DFT results

* La4PNTe2 in P2/m, no. 10: hybrid DFT (HSE06) theoretical SOC-corrected band gap 0.00 eV
* (NH4)6Tl3Mg8RuF27 in P1: hybrid DFT (HSE06) theoretical SOC-corrected band gap 4.00 eV, ρ 4.10 g/cc, E_hull (compound itself excluded from the hull) 42 meV atom⁻¹
* Ba3Bi2F in Cmcm: hybrid DFT (HSE06) theoretical SOC-corrected band gap 0.00 eV
* Ca3Ni6Sb4As2 in Immm, no. 71: DFT (r2SCAN) theoretical SOC-corrected band gap 0.00 eV
* La3As2Te in P-3m1, no. 164: r²SCAN+rVV10 theoretical SOC-corrected band gap 0.00 eV
* AgAu6Al in P4/mmm, no. 123: DFT (r2SCAN) theoretical SOC-corrected band gap 0.00 eV
* Co5Ir in Pmmn: DFT (r2SCAN) theoretical SOC-corrected band gap 0.00 eV
* LaMgSn2 in I-42m, no. 121: DFT (r2SCAN) theoretical SOC-corrected band gap 0.00 eV